[r2SCAN+D3(BJ)] TiAs2O6ClF (P3): atomic volume = 16.0 Å³/atom
[DFT-r2SCAN] Ti₈TaNb₆ (R3̄): net magnetic moment μ = 0.00 μ_B/atom